Calculated properties

[DFT (r2SCAN)] orthorhombic zirconia [Pnma]: Pugh's ductility index (B/G) = 2.13, longitudinal elastic wave velocity (vl) = 6.70 km s⁻¹, transverse acoustic velocity = 3.60 km s⁻¹, average acoustic velocity = 4.02 km s⁻¹, θ_Debye = 525 K, minimum lattice thermal conductivity = 1.5 W/m·K [experimental value: ZrO2 (phase not stated): longitudinal speed of sound 7020 m/s (ceramic, sample density 5.70 g/cm3), transverse speed of sound 3.66 km/s (ceramic, sample density 5.70 g/cm3)]
[r²SCAN with hybrid band edges] a-Al0.7Si0.3ON0.43/4H-SiC interface (remark: a learned potential made the glass; this method failed a lab check: barrier for electrons): conduction band discontinuity (barrier for electrons) = 1.13 eV
[rVV10] rhombohedral C4Cl3CoO4Ge [R3], at 2 GPa (remark: without LO-TO splitting): ω_max(Γ) = 2093 cm^-1
[PET-MAD-S 1.6 (machine-learned potential)] orthorhombic AlGa3NP3 [Pmm2]: lowest Γ-point phonon frequency excluding acoustic modes (imaginary reported as negative) = 92.73 cm^-1
[r²SCAN+rVV10] orthorhombic AlBiBa2S5 [Cmc21]: shear modulus μ = 23.8 GPa, E = 61.2 GPa, Poisson's ratio = 0.28, mass density = 4.67 g/cm^3, bulk modulus −V(∂P/∂V) = 46.8 GPa, universal elastic anisotropy (AU) = 0.72
[DFT (r2SCAN)] orthorhombic Ta5Si [Cmmm]: ρ(300 K) = 35.0 micro-ohm cm
[DFT-LDA] Sr2TlTaO6 [Fm-3m]: ⟨ε∞⟩ = 4.950, long-wavelength index of refraction (isotropic average) = 2.225, birefringence (ne − no) = 0.000
[DFT (r2SCAN)] CsRu(SO4)2 [R-3]: atomic volume = 15.0 A^3/atom
[r²SCAN+rVV10] rhombohedral TiSc3Tl3Se8 [R-3m]: formation energy from the elements = -1.41 eV atom⁻¹
[r²SCAN+rVV10] P63/mcm Ti5Si3(0001) on R-3m Bi2Te3(0001): shortest film–substrate distance = 2.61 Å
[HSE06+D3(BJ)] trigonal Ti2HfS6 [P-31m] (remark: without LO-TO splitting): ω_max(Γ) = 386 cm^-1
[r²SCAN + spin-orbit coupling] monoclinic TlRb3Cs2Br6 [C2/m]: valence-band spin-splitting energy = 0.00 meV, k-linear spin-splitting coefficient of the valence band = 0.00 eV Å, CB spin splitting = 0.00 meV, spin-splitting parameter α of the conduction band = 0.00 eV Å
[r²SCAN+U+rVV10] tetragonal rubidium tetrachloromanganate(II) [I4/mmm]: absolute value of eQV_zz/h at the manganese nucleus = 10.0 MHz, highest nuclear quadrupole resonance frequency of manganese = 3.01 MHz
[DFT (r2SCAN)] tetragonal SnZn2GeP4 [I-4]: atomic volume = 21.2 A^3/atom
[DFT (PBEsol)] orthorhombic AuSrGe2 [Cmcm], +1% biaxial strain in the (001) plane: atomic volume = 22.7 A^3/atom
[hybrid DFT (HSE06)] monoclinic Ca2TeO5 [P21/c]: computed band gap = 4.53 eV
[DFT (r2SCAN)] Ca4CrCo2C5 [C2/m]: electric field gradient Vzz at Cr = -12.3 ×10²¹ V/m², chromium electric field gradient (EFG) asymmetry parameter = 0.90, absolute value of eQV_zz/h at the chromium nucleus = 44.6 MHz, highest nuclear quadrupole resonance frequency of chromium = 25.1 MHz, electric field gradient Vzz at Co = -8.11 ×10²¹ V/m², cobalt electric field gradient (EFG) asymmetry parameter = 0.03
[r²SCAN with HSE06 band edges] La2SiO4Se [Pbcm], N on O's site, site 8e at 0.45 0.23 0.62: unpaired electron count at charge +1 = 0.00, unpaired electron count at charge 0 = 1, unpaired electron count at charge -1 = 0.00
[DFT (r2SCAN)] orthorhombic Al2Pd [Pnma]: electronic density of states at the Fermi level N(EF) = 0.23 per eV per atom
[r²SCAN+rVV10] CaAgTeBr [R-3m]: energy above hull (E_hull) = 30 meV per atom, atomisation energy per atom = 3.69 eV atom⁻¹, mass density = 5.08 g/cm^3, energy of formation including the spin-orbit interaction = -1.337 eV atom⁻¹
[DFT (r2SCAN)] tetragonal Ga4RhLaGe2 [P4/mmm]: ε2 at 3 eV excluding the intraband (Drude) term = 18, ε2 at 5 eV excluding the intraband (Drude) term = 8.7
[r²SCAN+rVV10 with HSE06 band edges] film of hexagonal copper scandium oxide (10-10) on tetragonal calcium peroxide (001): VBM of CuScO2 relative to CaO2 = 1.82 eV, CBM of CuScO2 relative to CaO2 = 0.365 eV
[r²SCAN+rVV10] orthorhombic AlAgSeS [I212121]: atomic volume = 22.5 A^3/atom
[r²SCAN+rVV10] hexagonal RhBa [P63/mmc]: computed band gap = 0.00 eV